Calculated properties

Calculations on B migration by the vacancy mechanism in W2MoMn3B4 (Amm2) (path: the easiest) with r2SCAN on a learned potential's paths yield a migration energy of 3.30 eV.
With r2SCAN+rVV10, we obtain for C12H28O4P2PtS4 (P-1) a ⟨q_Bader⟩(Pt) of 0.26 e, a ⟨q_Bader⟩(H) of 0.03 e, a ⟨q_Bader⟩(C) of 0.13 e, a ⟨q_Bader⟩(P) of 2.65 e, a ⟨q_Bader⟩(O) of -1.35 e and a ⟨q_Bader⟩(S) of -0.64 e.
With DFT (r2SCAN), we obtain for AuAgSe (C2/m, monoclinic) an Ag-4d N(E_F) per eV per Ag atom of 0.021, an Au-5d N(E_F) per eV per Au atom of 0.022 and a Se-4p N(E_F) per eV per Se atom of 0.10.
Calculations on Pd₃CaP₂ (C2/m, monoclinic) with DFT (r2SCAN) yield a product of resistivity and electron mean free path along the least favourable axis of 21.4 ×10⁻¹⁶ Ω m².